Simulation summary

Task: estimate the r²SCAN result for Ba2AuGa3 (#69).
Answer: hyperbolic bandwidth 0.00 eV and ⟨ε2^inter⟩ (800–2500 nm) 26

Task: estimate the r²SCAN result for PdPt2Zn3 (P4/mmm).
Answer: hyperbolic bandwidth 0.00 eV and ⟨ε2^inter⟩ (800–2500 nm) 15

Task: estimate the r2SCAN+rVV10 result for BiScSe (#129).
Answer: hyperbolic bandwidth 0.80 eV and ⟨ε2^inter⟩ (800–2500 nm) 14

Task: estimate the r2SCAN+rVV10 result for Sr4Ge2Bi5 (#10).
Answer: hyperbolic bandwidth 0.05 eV and ⟨ε2^inter⟩ (800–2500 nm) 28

Task: estimate the r²SCAN result for Sc2IrPdAl4 (#38).
Answer: hyperbolic bandwidth 0.00 eV and ⟨ε2^inter⟩ (800–2500 nm) 32

Task: estimate the r²SCAN result for SrMgPd2Zn2 (#164).
Answer: hyperbolic bandwidth 0.17 eV and ⟨ε2^inter⟩ (800–2500 nm) 24

Q: What does r²SCAN give for CaNi2Cu (R3m)?
A: The hyperbolic bandwidth is 0.00 eV and the ⟨ε2^inter⟩ (800–2500 nm) is 18.

Q: What does r²SCAN give for ordered SrPd2Ga1.5Al0.5 (#115)?
A: The hyperbolic bandwidth is 0.00 eV and the ⟨ε2^inter⟩ (800–2500 nm) is 43.

Task: estimate the r²SCAN result for Ti2MoIr (#123).
Answer: hyperbolic bandwidth 0.00 eV and ⟨ε2^inter⟩ (800–2500 nm) 33

Q: What does r²SCAN give for Mg2Pt (#140)?
A: The hyperbolic bandwidth is 0.14 eV and the ⟨ε2^inter⟩ (800–2500 nm) is 22.

Q: What does r²SCAN give for AlB2-type uranium diboride?
A: The hyperbolic bandwidth is 0.00 eV and the ⟨ε2^inter⟩ (800–2500 nm) is 42.

Q: What does r²SCAN give for In3AsS2 (#71)?
A: The hyperbolic bandwidth is 0.00 eV and the ⟨ε2^inter⟩ (800–2500 nm) is 19.

Q: What does r²SCAN give for Sc4Mg5Pd2 (P2/m)?
A: The hyperbolic bandwidth is 0.00 eV and the ⟨ε2^inter⟩ (800–2500 nm) is 42.

Task: estimate the r²SCAN result for Ca2Au3Ga (#8).
Answer: hyperbolic bandwidth 0.00 eV and ⟨ε2^inter⟩ (800–2500 nm) 40

Q: What does r²SCAN give for YbPtSn (#189)?
A: The hyperbolic bandwidth is 0.00 eV and the ⟨ε2^inter⟩ (800–2500 nm) is 31.

Q: What does r²SCAN give for ScMnRu2 (#123)?
A: The hyperbolic bandwidth is 0.00 eV and the ⟨ε2^inter⟩ (800–2500 nm) is 35.

Q: What does r²SCAN give for SrIn4 (#63)?
A: The hyperbolic bandwidth is 0.00 eV and the ⟨ε2^inter⟩ (800–2500 nm) is 59.

Task: estimate the r²SCAN result for Cu6AlSn (P-6m2).
Answer: hyperbolic bandwidth 0.00 eV and ⟨ε2^inter⟩ (800–2500 nm) 14

Q: What does r²SCAN give for Zr5Sb3O (P63/mcm)?
A: The hyperbolic bandwidth is 0.00 eV and the ⟨ε2^inter⟩ (800–2500 nm) is 40.

Task: estimate the r²SCAN result for Fe3Ir (Immm).
Answer: hyperbolic bandwidth 0.00 eV and ⟨ε2^inter⟩ (800–2500 nm) 37

Task: estimate the r²SCAN result for V5Mo4 (I4/mmm).
Answer: hyperbolic bandwidth 0.00 eV and ⟨ε2^inter⟩ (800–2500 nm) 42

Q: What does r²SCAN give for Ca3Ni4In2 (C2/m)?
A: The hyperbolic bandwidth is 0.00 eV and the ⟨ε2^inter⟩ (800–2500 nm) is 24.

Task: estimate the r²SCAN result for Y6Mg5Sn (#65).
Answer: hyperbolic bandwidth 0.00 eV and ⟨ε2^inter⟩ (800–2500 nm) 22

Q: What does r²SCAN give for YbPtAl (#62)?
A: The hyperbolic bandwidth is 0.00 eV and the ⟨ε2^inter⟩ (800–2500 nm) is 47.

Q: What does r²SCAN give for La3CuN (#62)?
A: The hyperbolic bandwidth is 0.00 eV and the ⟨ε2^inter⟩ (800–2500 nm) is 34.

Task: estimate the r²SCAN result for Ta4Mo (I4/m).
Answer: hyperbolic bandwidth 0.00 eV and ⟨ε2^inter⟩ (800–2500 nm) 38

Task: estimate the r²SCAN result for Mg2SbN (R-3m).
Answer: hyperbolic bandwidth 1.44 eV and ⟨ε2^inter⟩ (800–2500 nm) 2.3

Task: estimate the r²SCAN result for Mg3Ni2CuIn3 (P-62m).
Answer: hyperbolic bandwidth 0.00 eV and ⟨ε2^inter⟩ (800–2500 nm) 51

Task: estimate the r²SCAN result for BaNiPdAs2 (#119).
Answer: hyperbolic bandwidth 0.00 eV and ⟨ε2^inter⟩ (800–2500 nm) 19

Q: What does r2SCAN+rVV10 give for InGaTe (#156)?
A: The hyperbolic bandwidth is 0.00 eV and the ⟨ε2^inter⟩ (800–2500 nm) is 22.